Calculated properties

## ZrS2/SnSe heterobilayer
r2SCAN+rVV10 results
remark: unreliable, as it has next to no gap
binding energy: 19.22 meV/Å²
spacing: 3.192 Å
interface dipole: 0.614 eV

## MgAl2S4/HfNBr heterobilayer
r2SCAN+rVV10 results
binding energy: 13.0 meV/Å²
spacing: 3.67 Å
interface dipole: 0.00212 eV

## PtSeS/PdSe2 heterobilayer
r2SCAN+rVV10 results
binding energy: 15.78 meV/Å²
spacing: 3.165 Å
interface dipole: 0.20 eV

## MoS2 on Mo0.25W0.75S2
r2SCAN+rVV10 results
binding energy: 17.82 meV/Å²
spacing: 3.383 Å
interface dipole: 0.006 eV

## PtTeSe on Mo0.25W0.75Te2
r2SCAN+rVV10 results
binding energy: 16.8 meV/Å²
spacing: 3.59 Å
interface dipole: 0.335 eV